Computed values

formula  space group  functional  remark  result
BaLa8  P-3  r2SCAN+rVV10  the magnetic order is undecided  net moment 0.03 μB per formula unit
intermetallic BaMn2Bi2  I4/mmm  HSE06  not the ground state  total magnetic moment 9.45 μB per formula unit